DFT-r2SCAN predicts that Y₆GeAs₂Se₃ [C2/m] (remark: metallic, and in good metals electrons carry most of the heat) has a bulk over shear modulus of 1.49, a longitudinal sound speed of 5.15 km/s, a transverse sound speed of 3.06 km/s, a mean sound speed of 3.39 km/s, a Debye temperature of 347 K and a minimum lattice thermal conductivity of 0.74 W/(m K).
DFT-r2SCAN predicts that Rb₂BiMoO₄(PO₄) [Ibca] has a bulk over shear modulus of 2.59, a longitudinal sound speed of 4.07 km/s, a transverse sound speed of 2.05 km/s, a mean sound speed of 2.30 km/s, a Debye temperature of 264 K and a minimum lattice thermal conductivity of 0.67 W/(m K).
DFT-r2SCAN predicts that Ti2CrRh [P4/mmm] (remark: metallic, and in good metals electrons carry most of the heat) has a bulk over shear modulus of 1.88, a longitudinal sound speed of 6.28 km/s, a transverse sound speed of 3.51 km/s, a mean sound speed of 3.90 km/s, a Debye temperature of 478 K and a minimum lattice thermal conductivity of 1.3 W/(m K).
r²SCAN+rVV10 predicts that the yttrium platinum antimonide Y₅PtSb₂ [Pnma] (remark: metallic, and in good metals electrons carry most of the heat) has a bulk over shear modulus of 1.81, a longitudinal sound speed of 4.21 km/s, a transverse sound speed of 2.38 km/s, a mean sound speed of 2.64 km/s, a Debye temperature of 262 K and a minimum lattice thermal conductivity of 0.55 W/(m K).
r²SCAN+rVV10 predicts that La8Bi4AsTe3 [R-3m] (remark: metallic, and in good metals electrons carry most of the heat) has a bulk over shear modulus of 1.81, a longitudinal sound speed of 3.73 km/s, a transverse sound speed of 2.11 km/s, a mean sound speed of 2.34 km/s, a Debye temperature of 214 K and a minimum lattice thermal conductivity of 0.42 W/(m K).
DFT-r2SCAN gives CsLaP₄O₁₂ [P2₁] a bulk over shear modulus of 1.85, a longitudinal sound speed of 4.89 km/s, a transverse sound speed of 2.74 km/s, a mean sound speed of 3.05 km/s, a Debye temperature of 357 K and a minimum lattice thermal conductivity of 0.89 W/(m K).
r²SCAN+U predicts that KAg₂FeV₂O₈ [P3̄] has a bulk over shear modulus of 2.90, a longitudinal sound speed of 5.28 km/s, a transverse sound speed of 2.57 km/s, a mean sound speed of 2.88 km/s, a Debye temperature of 361 K and a minimum lattice thermal conductivity of 1.0 W/(m K).
r²SCAN+U predicts that CaNiSnO(PO4)2 [Pnma] has a bulk over shear modulus of 1.85, a longitudinal sound speed of 5.79 km/s, a transverse sound speed of 3.24 km/s, a mean sound speed of 3.61 km/s, a Debye temperature of 462 K and a minimum lattice thermal conductivity of 1.3 W/(m K).
DFT-r2SCAN predicts that the hafnium zirconium nitride Hf₂ZrN [Pnna] (remark: metallic, and in good metals electrons carry most of the heat) has a bulk over shear modulus of 1.55, a longitudinal sound speed of 5.02 km/s, a transverse sound speed of 2.96 km/s, a mean sound speed of 3.28 km/s, a Debye temperature of 374 K and a minimum lattice thermal conductivity of 0.90 W/(m K).
DFT-r2SCAN predicts that Cu₂RhO₂(SeO₄) [C2/c] (remark: metallic, and in good metals electrons carry most of the heat) has a bulk over shear modulus of 3.81, a longitudinal sound speed of 5.59 km/s, a transverse sound speed of 2.47 km/s, a mean sound speed of 2.78 km/s, a Debye temperature of 372 K and a minimum lattice thermal conductivity of 1.2 W/(m K).
r²SCAN+U gives CaLaMnCrO₆ [Pc] a bulk over shear modulus of 1.83, a longitudinal sound speed of 7.61 km/s, a transverse sound speed of 4.28 km/s, a mean sound speed of 4.76 km/s, a Debye temperature of 636 K and a minimum lattice thermal conductivity of 1.8 W/(m K).
DFT-r2SCAN gives CaSiTeO₆ [P312] a bulk over shear modulus of 1.83, a longitudinal sound speed of 7.02 km/s, a transverse sound speed of 3.95 km/s, a mean sound speed of 4.39 km/s, a Debye temperature of 574 K and a minimum lattice thermal conductivity of 1.6 W/(m K).
DFT-r2SCAN gives the W-Ni-Ga compound WNi₉Ga₂ [P4/mmm] (remark: metallic, and in good metals electrons carry most of the heat) a bulk over shear modulus of 2.17, a longitudinal sound speed of 5.85 km/s, a transverse sound speed of 3.12 km/s, a mean sound speed of 3.49 km/s, a Debye temperature of 464 K and a minimum lattice thermal conductivity of 1.3 W/(m K).
DFT-r2SCAN predicts that double perovskite Ba₂ZnOsO₆ has a bulk over shear modulus of 2.34, a longitudinal sound speed of 5.36 km/s, a transverse sound speed of 2.80 km/s, a mean sound speed of 3.13 km/s, a Debye temperature of 394 K and a minimum lattice thermal conductivity of 1.1 W/(m K).
DFT-r2SCAN gives La3Pt4Si4 [Immm] (remark: metallic, and in good metals electrons carry most of the heat) a bulk over shear modulus of 2.83, a longitudinal sound speed of 4.37 km/s, a transverse sound speed of 2.14 km/s, a mean sound speed of 2.40 km/s, a Debye temperature of 262 K and a minimum lattice thermal conductivity of 0.64 W/(m K).
r²SCAN+rVV10 predicts that Ca₄BiNTe [Cmcm] has a bulk over shear modulus of 1.50, a longitudinal sound speed of 4.50 km/s, a transverse sound speed of 2.67 km/s, a mean sound speed of 2.96 km/s, a Debye temperature of 297 K and a minimum lattice thermal conductivity of 0.62 W/(m K).
r²SCAN+rVV10 predicts that ordered Mg₀.₅Cd₀.₅Te [Amm2] has a bulk over shear modulus of 2.35, a longitudinal sound speed of 2.77 km/s, a transverse sound speed of 1.44 km/s, a mean sound speed of 1.62 km/s, a Debye temperature of 149 K and a minimum lattice thermal conductivity of 0.30 W/(m K).
r²SCAN+rVV10 gives AgCuHgSnSe₄ [I4̄] a bulk over shear modulus of 3.77, a longitudinal sound speed of 3.47 km/s, a transverse sound speed of 1.54 km/s, a mean sound speed of 1.74 km/s, a Debye temperature of 175 K and a minimum lattice thermal conductivity of 0.42 W/(m K).
DFT-r2SCAN predicts that the scandium vanadium iridium antimonide ScVIr₂Sb₂ [Pmn2₁] has a bulk over shear modulus of 2.36, a longitudinal sound speed of 4.90 km/s, a transverse sound speed of 2.55 km/s, a mean sound speed of 2.85 km/s, a Debye temperature of 315 K and a minimum lattice thermal conductivity of 0.77 W/(m K).
DFT-r2SCAN predicts that the lanthanum hydride La₂H₅ [I4₁/amd] (remark: metallic, and in good metals electrons carry most of the heat) has a bulk over shear modulus of 1.73, a longitudinal sound speed of 4.93 km/s, a transverse sound speed of 2.82 km/s, a mean sound speed of 3.13 km/s, a Debye temperature of 400 K and a minimum lattice thermal conductivity of 1.1 W/(m K).
r²SCAN+rVV10 predicts that the chromium iridium telluride CrIrTe₄ [C2/m] (remark: metallic, and in good metals electrons carry most of the heat) has a bulk over shear modulus of 2.71, a longitudinal sound speed of 2.96 km/s, a transverse sound speed of 1.47 km/s, a mean sound speed of 1.65 km/s, a Debye temperature of 168 K and a minimum lattice thermal conductivity of 0.38 W/(m K).
DFT-r2SCAN gives CaFeCoC2 [I-4m2] (remark: metallic, and in good metals electrons carry most of the heat) a bulk over shear modulus of 1.81, a longitudinal sound speed of 6.95 km/s, a transverse sound speed of 3.92 km/s, a mean sound speed of 4.36 km/s, a Debye temperature of 575 K and a minimum lattice thermal conductivity of 1.6 W/(m K).
DFT-r2SCAN gives La2PtCu3 [Fmmm] (remark: metallic, and in good metals electrons carry most of the heat) a bulk over shear modulus of 6.03, a longitudinal sound speed of 3.43 km/s, a transverse sound speed of 1.27 km/s, a mean sound speed of 1.44 km/s, a Debye temperature of 155 K and a minimum lattice thermal conductivity of 0.44 W/(m K).
r²SCAN+rVV10 gives the yttrium cobalt boride YCoB [P4/nmm] (remark: metallic, and in good metals electrons carry most of the heat) a bulk over shear modulus of 1.38, a longitudinal sound speed of 5.84 km/s, a transverse sound speed of 3.55 km/s, a mean sound speed of 3.92 km/s, a Debye temperature of 467 K and a minimum lattice thermal conductivity of 1.2 W/(m K).